{"compound": "CSi7", "space_group": "Amm2", "method": "DFT (r2SCAN)", "cell volume [Å³]": 278.8, "number of atoms in the cell": 16}
{"compound": "Hf4C2SbP", "space_group": "P-6m2", "method": "DFT (PBEsol)", "cell volume V [Å³]": 126.7, "number of formula units Z": 1, "volume per atom [Å³]": 15.83}